Computed values

Formula & Space group & Functional & Average of the 12 shortest interatomic distances from the Ru site [Å] \\
\hline
monoclinic Ru$_2$MoAl$_7$Co & Cm & DFT-r2SCAN & 2.719 \\